Simulation summary

| Compound | Space group | Case | Functional | Remark | Result |
|---|---|---|---|---|---|
| GdCuZn2Cr8S16 | R3m | - | r2SCAN | - | bulk modulus K 91 GPa |
| Pt(NH$_3$)$_2$(OH)Cl·H$_2$O | P2$_1$/c, monoclinic | - | HSE06 | - | theoretical min. direct gap 4.65 eV; theoretical band gap with SOC 4.51 eV; theoretical minimum vertical band gap in the presence of SOC 4.51 eV |
| CrV(PO$_4$)$_2$ | P1, triclinic | - | r2SCAN+U | - | C$_{45}$ 5.3 GPa; C$_{46}$ 2.5 GPa; C$_{56}$ 3.5 GPa |
| Mg2HfZr7Zn2 | I4mm | +3% uniaxial strain along [001], other dimensions held | MACE-MPA-0 (machine-learned potential) | without LO-TO splitting | ω$_{max}$(Γ) 220 cm^-1 |
| Cr$_3$Ru | P4/mmm, tetragonal | - | r2SCAN | - | EFG V$_{zz}$ (Ru) -0.23 ×10²¹ V/m²; quadrupole asymmetry parameter for ruthenium 0.00; modulus of the ruthenium nuclear quadrupole coupling e²Qq/h 2.60 MHz; maximum ruthenium nuclear quadrupole resonance (NQR) frequency 0.781 MHz |
| Sc$_6$Pt$_5$Sn | P2/m, monoclinic | - | r2SCAN | - | Sc 3d orbital occupancy per atom 1.8; occupied Sc 3d band centre relative to E$_F$ -2.79 eV; Pt 5d orbital occupancy per atom 9.0; occupied Pt 5d band centre relative to E$_F$ -3.70 eV; Sn 5s orbital occupancy per atom 1.4; occupied Sn 5s band centre relative to E$_F$ -8.24 eV |
| K$_3$TlNp$_2$S$_6$ | C2/m, monoclinic | - | r2SCAN+rVV10 | - | Np–S nearest-neighbor distance 2.54 angstrom; K–S nearest-neighbor distance 3.04 angstrom; Tl–S nearest-neighbor distance 3.09 angstrom |
| Nd2MgSnO6 | P21/c | - | r2SCAN | - | C$_{46}$ 3.6 GPa |